[r2SCAN] Sc4Mo2Zn3C3 (C2/c): Sc 3d electron count per atom (filled states) = 1.9, centre of gravity of the occupied Sc 3d states with respect to the Fermi energy = -2.04 eV, Mo 4d electron count per atom (filled states) = 5.2, centre of gravity of the occupied Mo 4d states with respect to the Fermi energy = -2.81 eV, Zn 3d electron count per atom (filled states) = 9.9, centre of gravity of the occupied Zn 3d states with respect to the Fermi energy = -7.03 eV
[HSE06] Sc2SeS2 (Immm), F substituting for S: donor level (+/0) above E_v = 2.11 eV, donor level (+/0) below E_c = 0.02 eV
[r2SCAN] Ca2YSc (P4mm): magnetic moment = 0.21 μ_B/atom
[r2SCAN] Y3IrO7 (Cmcm): size of the spin moment per iridium atom with spin-orbit interaction included = 0.78 μ_B
[r2SCAN+rVV10] TiSi2(010) [Fddd]/cubic Mo(110) interface: ideal work of separation (W_sep) = 4.23 J/m2, d_min (film–substrate) = 2.40 Å, contact potential difference (CPD) = -0.25 eV
[r2SCAN] EuRh6Si4 (P-6m2): reflectance (λ = 450 nm) = 49 %, reflectance (λ = 550 nm) = 55 %, reflectance (λ = 633 nm) = 54 %, reflectance (λ = 650 nm) = 54 %
[r2SCAN with HSE06 band edges] Mg5CdS6 (C2/m), vacant S site, site 8j at 0.24 0.17 0.25, in the growth that favours it most (remark: further charges may be stable): charge-state +2 formation energy (E_F at the VB maximum) = -1.70 eV, charge-state +1 formation energy (E_F at the VB maximum) = 0.39 eV, charge-state 0 formation energy (E_F at the VB maximum) = 1.90 eV
[r2SCAN+D3(BJ)] Sn2TiS4Te2 (C2/m): DOS within ~0.4 eV of E_F = 0.194 states/eV per atom, arithmetic mean of the Voigt and Reuss shear moduli = 17.22 GPa, VRH-averaged elastic modulus E = 42.35 GPa, isotropic Poisson ratio (VRH) = 0.230